DFT results

crystal, symmetry, system, functional, remark, result
La3 Ru1 Zn2, P4/mmm, -, LAK, doubtful: it includes the strain energy of another functional's geometry, formation enthalpy -0.28 eV atom⁻¹
Pt1 Rh2 Te6, P-31m, -, r2SCAN+rVV10, -, V_zz(Rh) 3.06 ×10²¹ V/m²; asymmetry parameter of the electric field gradient at Rh 0.00; V_zz(Te) 14.4 ×10²¹ V/m²; asymmetry parameter of the electric field gradient at Te 0.56
As2 Sc3 Te1, I4/mmm, "v(As)^{0}, 30-atom supercell", LDA, -, density of electronic states g(E) within roughly 0.4 eV on either side of the Fermi level 0.460 states/eV per atom
MnAu2I4, I-42m, -, HSE06, -, calculated bandgap 2.20 eV
La2FeIr4P3, P-4m2, -, r2SCAN, -, unscreened plasma frequency 2.00 eV; Fermi velocity v_F (rms) 2.92 ×10⁵ m/s; electrical resistivity times electron MFP 37.4 ×10⁻¹⁶ Ω m²; minimum plasma frequency 1.19 eV; maximum plasma frequency 2.30 eV; best-axis ρλ 28.6 ×10⁻¹⁶ Ω m²
B2 Cr1 Fe3, Fmm2, -, r2SCAN, -, site-projected magnetic moment of Cr 0.55 Bohr magnetons; site-projected magnetic moment of B -0.13 Bohr magnetons
EuAg2Al3, P6/mmm, -, r2SCAN, -, imaginary part of the interband dielectric function at 0.5 eV 103; imaginary part of the interband dielectric function at 0.75 eV 34; imaginary part of the interband dielectric function at 1 eV 20; imaginary part of the interband dielectric function at 1.25 eV 20; imaginary part of the interband dielectric function at 1.5 eV 24; imaginary part of the interband dielectric function at 2 eV 27
As2 Ge2 Si1, C2/m, -, r2SCAN0, -, calculated smallest valence-to-conduction band separation at the same k-point 2.25 eV; D_calc 4.34 g cm⁻³; E_hull (compound itself excluded from the hull) 44 meV/atom
H1 O1 Sc1 Se1, P21/m, -, PBEsol, -, cell volume per atom 13.9 A^3/atom
Sr3Pt2P4, C2/m, -, r2SCAN, -, Sr 4d projected DOS at the Fermi level (states/eV per Sr atom) 0.27; Pt 5d projected DOS at the Fermi level (states/eV per Pt atom) 0.40; P 3p projected DOS at the Fermi level (states/eV per P atom) 0.41
orthorhombic Mg2SiO4(101)/hexagonal ZnO(10-10) interface, -, -, r2SCAN+rVV10, -, interface separation energy 1.72 J/m²; minimum interfacial distance 1.89 Å; dipole potential step across the interface -1.61 eV
Ge1 Sc2 Se1, I41/amd, -, r2SCAN, -, magnetic moment 0.00 μB per atom